First-principles data

At the r2SCAN+rVV10 level, Rb2Zn5Sb4 in Cmcm shows a real relative permittivity (n² − k²) at 633 nm of 16 and an imaginary part of the relative permittivity at 633 nm of 14. At the r2SCAN+U level, BiMnAlO5 in Pbam shows an energy above hull (E_hull) of 15 meV/atom, a density of 6.93 g/cc and an E_form (SOC) of -2.129 eV atom⁻¹. According to r2SCAN+rVV10, SiBr2 (silicon(II) bromide) in C2/c, monoclinic has an enthalpy of formation of -0.69 eV atom⁻¹. According to HSE06, a pair made of carbon on the silicon site and tin on the silicon site in alpha-quartz silicon(IV) oxide in P3_221, trigonal (remark: the host may rearrange around C_Si–Sn_Si(-1); the host may rearrange around C_Si–Sn_Si(-2)) has a (−2/−1) CTL above the VBM of 5.89 eV and a (−2/−1) CTL below the CBM of 1.90 eV. At the r2SCANh level, BaAl(BO3)F2 (barium aluminum borate difluoride) in P-62c, hexagonal shows an ε_inf of 2.62, a min ω_opt(Γ) of 81 cm⁻¹ and a highest zone-centre phonon wavenumber with the longitudinal-optical (LO) correction of 1400 cm⁻¹. According to DD-RSH-CAM, lithium on the cadmium site in Cd3SeTe2 in Cc, monoclinic (Wyckoff position 4a (0, 0.08, 0)) has a (−1/0) CTL above the VBM of 0.05 eV and a (−1/0) CTL below the CBM of 1.82 eV. At the r2SCAN+rVV10 level, non-crystalline Se55S19Ge15As11 (remark: a learned potential made the glass; this method failed its lab check; its conductivities tend to be low) shows a thermal conductivity (Allen-Feldman, 600 K) of 0.133 W/m·K. At the r2SCAN level, AlFeGe in P4/nmm, tetragonal shows a DOS near EF (about ±0.4 eV) of 0.566 states/eV per atom. At the r2SCAN level, Al4CaLuNi2 in Amm2, orthorhombic shows a free-carrier plasma frequency of 4.19 eV, an RMS Fermi velocity of 5.03 ×10⁵ m/s, a product of electrical resistivity ρ and carrier mean free path λ of 15.1 ×10⁻¹⁶ Ω m², a minimum plasma frequency of 3.52 eV, a ħω_p (max) of 4.97 eV and a ρλ along the most favorable axis of 11.6 ×10⁻¹⁶ Ω m². At the r2SCAN level, CaIr2Zn3 in P6/mmm, hexagonal shows an interband contribution to ε2 at 0.5 eV of 27, an interband contribution to ε2 at 0.75 eV of 27, an interband contribution to ε2 at 1 eV of 30, an interband contribution to ε2 at 1.25 eV of 27, an interband contribution to ε2 at 1.5 eV of 25 and an interband contribution to ε2 at 2 eV of 13. At the WC level, FeBiTe in P21/c (on the lattice of FeSbTe) shows a calculated direct band gap of 0.493 eV. According to r2SCAN with HSE06 band edges, Nb3Ge/InGaAs2 (110) (remark: this method failed its lab check) has an n-type barrier height of -0.12 eV and a p-type barrier height of 0.64 eV. According to r2SCAN shifted to the HSE06 gap, AlClH4Na2O4 in P4/nmm, tetragonal has an ordinary index no at 589 nm (E ⊥ c) of 1.51 and a refractive index n in the crystallographic c direction at λ = 589 nm of 1.53. At the HSE06 level, SiS (silicon(II) sulfide) in Cmcm, orthorhombic shows a calculated direct band gap of 0.86 eV. According to r2SCAN, Cu4RhY in Cmmm, orthorhombic has a hyperbolic window width of 0.00 eV and an average interband dielectric loss factor ε″ over the 800–2500 nm band of 43. At the HSE06 level, Bi4MgTe7 in P-3m1 shows a calculated band gap of 0.98 eV.